DFT results

1. B2 ZrRu (Pm-3m): LDA cell volume 33.02 Å³, number of atoms in the cell 2
2. Fe7Co3PdNi3 (P4mm): r2SCAN (remark: doubtful: it relaxed to a cell whose proportions differ from the given one's by over 8%) unit cell volume (14 atoms) 164.8 Å³, volume per atom 11.77 Å³
3. gamma-titanium monoaluminide (P4/mmm): HSEsol volume of the conventional unit cell (2 atoms) 31.39 Å³
4. HgPbSn2Te4 (P2/m): PBEsol cell volume (8 atoms) 244.7 Å³
5. SnO2 (Imma): MACE-MPA-0+D3(BJ) (machine-learned potential) unit cell volume 524.2 Å³, number of atoms in the cell 24
6. Zn3CdHg2Se4Te2 (Cm): Stillinger-Weber (force field) unit cell volume 643.6 Å³, number of atoms in the cell 24, volume per atom 26.82 Å³
7. NaRh2NbO6 (P-31m): r2SCAN unit cell volume 143.4 Å³, number of formula units Z 1
8. HfGeN2 (P4/mmm): SevenNet-0 (machine-learned potential) unit cell volume 47.36 Å³, number of atoms in the cell 4, volume per atom 11.84 Å³
9. La2SbTe (P4/mmm): r2SCAN volume of the unit cell 138.8 Å³, number of formula units Z 1, volume per atom 34.70 Å³
10. BaNi2P2 (I4/mmm): revPBE cell volume 189.9 Å³, number of formula units Z 2
11. YInAlN3 (Imm2): PBEsol conventional cell volume (Z = 2) 142.1 Å³
12. Ti5CoSn3 (P63/mcm): r2SCAN unit-cell volume (18 atoms) 318.2 Å³
13. tetragonal rutile vanadium(IV) oxide: PET-OMAD-S (machine-learned potential) unit cell volume (Z = 2) 57.00 Å³, volume per atom 9.501 Å³
14. WMo3Ni2Pt2 (Pmm2): PET-OMat-S (machine-learned potential) unit cell volume 115.4 Å³, number of formula units Z 1
15. Ta3Co2Be (Fd-3m): r2SCAN volume of the conventional unit cell (Z = 16) 1315 Å³, volume per atom 13.70 Å³
16. CeRu2Si2 (I4/mmm): PBE0 conventional cell volume (Z = 2) 173.3 Å³
17. hcp nickel (P63/mmc): r2SCAN unit cell volume 21.12 Å³, number of atoms in the cell 2
18. PbGeAs2 (I-42d): r2SCAN+rVV10 unit-cell volume 413.4 Å³, number of formula units Z 4
19. Li2FeRh3O8 (R-3m): r2SCAN+U cell volume V (hexagonal axes, 42 atoms) 454.9 Å³
20. anatase-type zirconium(IV) oxide: vdW-DF-cx cell volume (Z = 4) 172.0 Å³, volume per atom 14.33 Å³
21. RhZr2Te6 (P-3m1): r2SCAN volume of the unit cell 533.9 Å³, number of formula units Z 2, volume per atom 29.66 Å³
22. Cs4BrCl3 (Im-3m): PBEsol unit cell volume 559.5 Å³, number of formula units Z 2, volume per atom 34.97 Å³
23. RbC8 (P6/mmm): CHGNet 0.3.0 (machine-learned potential) (remark: doubtful: it relaxed to a cell whose proportions differ from the given one's by over 8%) unit-cell volume 136.7 Å³, number of formula units Z 1, volume per atom 15.19 Å³
24. MnCoSn4 (I422): PBE (remark: not the ground state) cell volume (12 atoms) 233.5 Å³
25. NaNbN2 (R-3m): r2SCAN unit cell volume (hexagonal axes, 12 atoms) 142.5 Å³
26. Li2TlYO4 (I-4m2): r2SCAN unit cell volume 192.0 Å³, number of formula units Z 2, volume per atom 12.00 Å³
27. CaC2N2S2 (C2/c): PET-MAD-S 1.6 (machine-learned potential) unit cell volume (28 atoms) 481.7 Å³
28. Pb4SSe2Te (I-42m): r2SCAN unit-cell volume 652.4 Å³, number of atoms in the cell 16
29. ZnCdHg3STe4 (Cm): HSE06 conventional cell volume 639.1 Å³, number of formula units Z 2
30. Pt12Ga3Si (P4/mmm): r2SCAN volume of the unit cell (16 atoms) 237.3 Å³, volume per atom 14.83 Å³
31. Y2ZnTiO6 (R-3): SevenNet-0 (machine-learned potential) unit cell volume (hexagonal axes, 30 atoms) 361.6 Å³
32. Ga4GeSiS4 (R3m): r2SCAN+D4 cell volume V (hexagonal axes) 651.9 Å³, number of formula units Z 3, volume per atom 21.73 Å³